* Bi2O2(SO3) [Pc, No. 7]: r2SCAN conventional cell volume 512.6 Å³, number of formula units Z 4, volume per atom 16.02 Å³
* Cu3AsSe4 [Amm2, No. 38]: PBEsol volume of the unit cell 339.7 Å³, number of atoms in the cell 16
* oldhamite (calcium sulfide): r2SCAN conventional cell volume 184.8 Å³, number of formula units Z 4
* Sc5Si3 [P63/mcm]: SCAN conventional cell volume (Z = 2) 312.3 Å³
* BaSr3F8 [C2/m, No. 12]: PBEsol unit cell volume 402.6 Å³, number of formula units Z 2
* Gd2Si2O7 (gadolinium pyrosilicate) [P21/c, No. 14]: r2SCAN volume of the conventional unit cell 521.8 Å³, number of atoms in the cell 44
* KNaNbOF5 [P4/nmm, No. 129]: r2SCAN unit cell volume (18 atoms) 298.3 Å³, volume per atom 16.57 Å³
* Pt2Si3 [P-3m1, No. 164]: PBEsol unit cell volume 79.28 Å³, number of atoms in the cell 5
* layered LiRhO2: r²SCAN+rVV10 unit cell volume (hexagonal axes, Z = 3) 111.4 Å³
* In4N2PAs [P3m1, No. 156]: r²SCAN+SOC unit-cell volume (8 atoms) 166.6 Å³
* SrLa2Te2F4 [I4/mmm, No. 139]: PBEsol+D3(BJ) unit cell volume 357.4 Å³, number of atoms in the cell 18
* Cs2KRbTe6 [Cm, No. 8]: optPBE-vdW unit cell volume (20 atoms) 872.3 Å³, volume per atom 43.61 Å³